r²SCAN gives DyP5 (P21/m) (300 K) a phonon thermal conductivity in the a direction inside one 100 nm grain of 3.2 W/mK, a κL along b in a single 100 nm grain of 5.2 W/mK and a lattice thermal conductivity along the c axis within a single 100 nm grain of 4.0 W/mK.